InAg4 [#43] by DFT-r2SCAN -> mean Bader effective charge QB of Ag -0.11 e, mean Bader effective charge QB of In 0.44 e
ZrBaGe2O7 [#5] by DFT-r2SCAN -> mean Bader effective charge QB of Ba 1.63 e, mean Bader effective charge QB of Zr 2.74 e, mean Bader effective charge QB of Ge 2.48 e, mean Bader effective charge QB of O -1.33 e
C5H9N2O8Sm [#20] by r2SCAN+rVV10 -> mean Bader effective charge QB of N -1.34 e, mean Bader effective charge QB of H 0.27 e, mean Bader effective charge QB of Sm 2.35 e, mean Bader effective charge QB of C 1.64 e, mean Bader effective charge QB of O -1.30 e
Pd8Mn2Ti [#12] by DFT-r2SCAN -> mean Bader effective charge QB of Ti 1.60 e, mean Bader effective charge QB of Mn 0.88 e, mean Bader effective charge QB of Pd -0.42 e
LaY5Se6 [C2/m] by DFT-r2SCAN -> mean Bader effective charge QB of La 1.44 e, mean Bader effective charge QB of Y 1.70 e, mean Bader effective charge QB of Se -1.66 e
CuCe3GeS7 [#173] by DFT-r2SCAN -> mean Bader effective charge QB of Ce 1.91 e, mean Bader effective charge QB of Cu 0.40 e, mean Bader effective charge QB of Ge 1.43 e, mean Bader effective charge QB of S -1.08 e
IrBrCl3 [#9] by r2SCAN+rVV10 -> mean Bader effective charge QB of Ir 1.10 e, mean Bader effective charge QB of Br -0.12 e, mean Bader effective charge QB of Cl -0.32 e
NiTa5 [#12] by DFT-r2SCAN -> mean Bader effective charge QB of Ta 0.19 e, mean Bader effective charge QB of Ni -0.96 e
CoFeScB2 [#119] by DFT-r2SCAN -> mean Bader effective charge QB of Sc 1.65 e, mean Bader effective charge QB of Fe 0.21 e, mean Bader effective charge QB of Co -0.21 e, mean Bader effective charge QB of B -0.83 e
Sc2MgS [R-3m] by DFT-r2SCAN -> mean Bader effective charge QB of Sc 1.26 e, mean Bader effective charge QB of Mg -0.79 e, mean Bader effective charge QB of S -1.73 e
Ca2Au3ZnSn4 [P-4m2] by DFT-r2SCAN -> mean Bader effective charge QB of Ca 1.46 e, mean Bader effective charge QB of Au -1.12 e, mean Bader effective charge QB of Zn 0.10 e, mean Bader effective charge QB of Sn 0.08 e
Nb5VRu6 [Immm] by DFT-r2SCAN -> mean Bader effective charge QB of Nb 1.07 e, mean Bader effective charge QB of V 1.15 e, mean Bader effective charge QB of Ru -1.09 e